Simulation summary

HSE06 hybrid DFT run on Sc3Na2KSe6 [#8] (remark: doubtful: it includes the strain energy of another functional's geometry) finished: alloy formation enthalpy from the R3m parent compounds KScSe2 and NaScSe2 = 12.18 meV/atom